DFT results

Mg1 S1 Se4 Te1 Zn5 [Cm]; r2SCAN+D3(BJ) (remark: doubtful: it includes the strain energy of another functional's geometry); ΔE$_{mix}$ vs. Cm MgZn$_{5}$S$_{2}$Se$_{4}$ and Cm MgZn$_{5}$Te$_{2}$Se$_{4}$ 20.04 meV/atom